First-principles data

Q: What does r²SCAN give for Pd8PtAl2 (space group C2/m)?
A: The shear modulus is 52.6 GPa, the Young's modulus is 144 GPa, the Poisson ratio is 0.37, the density is 11.3 g/cm³, the hydrostatic bulk modulus is 183 GPa and the universal anisotropy index is 1.8.

Q: What does r2SCAN+rVV10 give for Bi₁₂Ni₄Sr (space group Im3̄, no. 204)?
A: The shear modulus is 24.9 GPa, the Young's modulus is 66.8 GPa, the Poisson ratio is 0.34, the density is 10.5 g/cm³, the hydrostatic bulk modulus is 70.3 GPa and the universal anisotropy index is 0.74.

Q: What does r²SCAN give for Cu₂MoO₅ (space group C2/m, no. 12)?
A: The shear modulus is 21.1 GPa, the Young's modulus is 57.0 GPa, the Poisson ratio is 0.35, the density is 4.72 g/cm³, the hydrostatic bulk modulus is 50.5 GPa and the universal anisotropy index is 11.

Task: estimate the r²SCAN result for Nb3S (space group I-42m).
Answer: shear modulus 86.8 GPa, Young's modulus 227 GPa, Poisson ratio 0.31, density 7.93 g/cm³, hydrostatic bulk modulus 197 GPa and universal anisotropy index 0.06

Q: What does r2SCAN+rVV10 give for Ba₂NiPt (space group R3m, no. 160)?
A: The shear modulus is 6.9 GPa, the Young's modulus is 19.0 GPa, the Poisson ratio is 0.37, the density is 6.39 g/cm³, the hydrostatic bulk modulus is 21.2 GPa and the universal anisotropy index is 28.

Q: What does r²SCAN give for stannite copper zinc tin selenide?
A: The shear modulus is 26.6 GPa, the Young's modulus is 70.2 GPa, the Poisson ratio is 0.32, the density is 5.63 g/cm³, the hydrostatic bulk modulus is 64.2 GPa and the universal anisotropy index is 0.89.
Experiment gives it a density of 5.67 g/cm³ (stannite, 298 K).

Task: estimate the r²SCAN result for Co₁₀FeMn₄Si₅ (space group R3̄m, no. 166).
Answer: shear modulus 128 GPa, Young's modulus 325 GPa, Poisson ratio 0.27, density 7.66 g/cm³, hydrostatic bulk modulus 236 GPa and universal anisotropy index 0.50

Task: estimate the r²SCAN result for Ag₃Ge₂SiY₃ (space group P6̄2m, no. 189).
Answer: shear modulus 58.8 GPa, Young's modulus 145 GPa, Poisson ratio 0.24, density 6.91 g/cm³, hydrostatic bulk modulus 92.4 GPa and universal anisotropy index 0.07